K4Pd2TeSe3 (Cm) / WC (remark: doubtful: it includes the strain energy of another functional's geometry) / mixing enthalpy with respect to Immm K₂PdSe₂ and Immm K₂PdTe₂ 10.41 meV atom⁻¹